[PBEsol+U+V (U and V by linear response)] NaFeOSe (space group Pna21), element: Fe: largest magnetic moment on any atom calculated with PBEsol+U+V = 3.44 μ_B
[hybrid DFT (HSE06)] LiBe2(BO3)F2 (space group R32): theoretical min. direct gap = 8.17 eV
[phonons alone in PBEsol, at 300 K, with spin-orbit coupling] intermetallic Li2MgPb (space group Fm-3m): resistivity due to phonon scattering at room temperature, calculated with spin-orbit interaction = 22.30 μΩ·cm, electron MFP at room temperature, SOC included = 8.9 nm
[r2SCAN+rVV10] KTaN2 (space group P41212): formation enthalpy = -1.1 eV per atom